Task: estimate the r²SCAN+U result for tetragonal NaMnInF6 (space group P42nm, #102).
Answer: free path beyond which half of the heat is carried at 300 K by the Boltzmann equation in r2SCAN+U 22.6 nm and share of the heat-carrying phonons' scattering that is by four-phonon collisions at 300 K by the Boltzmann equation in r2SCAN+U 18.1 %